DFT (r2SCAN) gives HfRh4Zn2Ge (P4/mmm) a mean Bader basin volume (Hf) of 12.0 Å³, a mean Bader basin volume (Rh) of 16.8 Å³, a mean Bader basin volume (Zn) of 11.0 Å³ and a mean Bader basin volume (Ge) of 12.6 Å³.